Calculated properties

AM05 gives double perovskite FeNaCs₂Cl₆ (Fm3̄m) a unit-cell volume (40 atoms) of 1135 Å³.
DFT-r2SCAN predicts that CaAu4ZnGa2 (R-3m) has a unit cell volume (hexagonal axes, 24 atoms) of 454.8 Å³.